Computed values

Formula & Space group & Functional & Volume of the unit cell [Å³] & Number of formula units Z & Volume per atom [Å³] \\
\hline
intermetallic ZrTiPd$_2$Sn$_2$ & P-4m2 & DFT-r2SCAN & 123.5 & 1 & 20.58 \\